Computed values

r²SCAN+rVV10 run on YRu2Si2 (I4/mmm) finished: volume of the unit cell (Z = 2) = 164.2 Å³